{"compound": "Tm3CuSiS7", "space_group": "P63", "method": "HSE06", "remark": "4f levels left out", "calculated minimum direct band gap [eV]": 3.20}